Crystal  Space group  System  Theory  Remark  CBM depth below vacuum [eV]
tetragonal KNaMoO2F4 (111)  #129  top layer O, then MoF3, from the bulk band edges  r2SCAN  -  5.19
monoclinic ordered SrTe0.75Se0.25 (010)  #13  top layer Sr2TeSe, then Sr2Te2, from the bulk band edges  r²SCAN+rVV10  -  2.42
orthorhombic MgVO3 (010)  #63  20.3 Å thick layer  r²SCAN+rVV10  -  3.74
angelellite (Fe4O3(AsO4)2)  #2  (10-2) surface, top layer O, then O, from the bulk band edges  r²SCAN+U  -  5.03
CaAg2GeS4  I222  (100) surface, 16.9 Å film  PBEsol+D3(BJ)  -  4.71
monoclinic LuRu3O9 (001)  #11  top layer 2 O, then 2 O and Ru2O, from the bulk band edges  HSE06  -  6.22
vacancy-ordered double perovskite Rb2PdCl6 (110)  -  top layer 2 Cl, then Rb2PdCl2, from the bulk band edges  HSE06  -  5.88
Fr2Te3  Cmc21  (110) surface, 6.9 Å film  rMS-RPBEl  -  2.40
rhombohedral MgSe (11-20)  #160  top layer MgSe, then MgSe, from the bulk band edges  r²SCAN+rVV10  -  3.27
monoclinic Y2MnCrO6 (010)  #14  top layer 2 O, then Y, pattern: 2 of 2 that end so, from the bulk band edges  r²SCAN+U  -  4.06
monoclinic BaTi2O5 (100)  #5  top layer O, then Ba, from the bulk band edges  HSE06  -  3.27
orthorhombic BeZnSe2 (110)  #31  10.2 Å thick layer  LDA  -  4.16
tetragonal ZnPt(CN)4 (102)  #132  top layer CN, then CN and ZnPt, from the bulk band edges  r2SCAN  -  3.11
tetragonal YBi(AsO4)2 (110)  #119  top layer 2 O, then YAs, from the bulk band edges  HSE06  -  3.25
triclinic C7H7LaN2O8 (01-1)  #2  top layer O, then H (out of HN), CH, O (out of HO), half a plane of C, CO, H (out of HO), N (out of HN), N and C, from the bulk band edges  r²SCAN+rVV10  -  4.58
rhombohedral Ca4RuO6 (01-12)  #167  top layer half a plane of Ca, then O, from the bulk band edges  HSE06  The ionisation energy lies outside the usual range, so it may be wrong  -0.67
orthorhombic KSmF4 (101)  #62  top layer F, then half a plane of F, K, half a plane of F and Sm, from the bulk band edges  HSE06  4f levels left out  -0.22
monoclinic C5H4N2O5Pb (10-1)  #14  top layer H (out of CHN), then half a plane of Pb2H2O2, CN (out of CHN) and H2O2, from the bulk band edges  HSE06  -  2.65
tetragonal ordered BeSn0.5Ge0.5P2 (101)  #82  top layer half a plane of P, then Be, from the bulk band edges  HSE06  -  3.55
hexagonal CuH (21-30)  #186  top layer CuH, then CuH, from the bulk band edges  r2SCAN  -  3.83
cubic PtSnTe (100)  #198  top layer SnTe, then 2 Pt, from the bulk band edges  HSE06  -  4.63
orthorhombic YBO2Te (120)  #36  top layer Te (out of YTe), then O, B, Y (out of YTe) and O, from the bulk band edges  r2SCAN  -  3.69
α-HIO3 (001)  -  top layer O, then I, from the bulk band edges  HSE06  -  4.15
beta-CrAsO4 (010)  -  top layer half a plane of Cr, then O, from the bulk band edges  HSE06  -  3.24
YF3  P-3c1  (0001) surface, 6.9 Å film  PBEsol  -  1.56
tetragonal Li3NbO4 (100)  #139  10.2 Å thick layer  optB88-vdW  -  4.98
monoclinic ordered GeSb2S0.5Te3.5  #6  2D form, thickness 1 layer  MS1  doubtful  4.95
orthorhombic Cs2MnSnTe4 (010)  #70  top layer 2 Te, then Cs2MnSn, from the bulk band edges  HSE06  -  3.77
orthorhombic GaAlNAs (110)  #17  3.6 Å thick layer  HSE06  -  2.97
monoclinic AgSiTeO6 (010)  #15  top layer Si, then 2 O and 2 O, from the bulk band edges  HSE06  -  5.08
HoVO4  I41/amd  (110) surface, 5.0 Å film  HSE06  -  3.92
triclinic BaZnP2O7 (010)  #2  top layer ZnO2, then O, from the bulk band edges  r2SCAN  -  1.99